Simulation summary

Compound; Space group; Case; Method; Remark; Energy measured from that of the C2 ordering with an unlike-pair fraction of 38% [meV per atom]
Hg₃STe₂; C2; C2 site ordering, fraction of unlike pairs = 48%; MS0; doubtful: it includes the strain energy of another functional's geometry; 6.466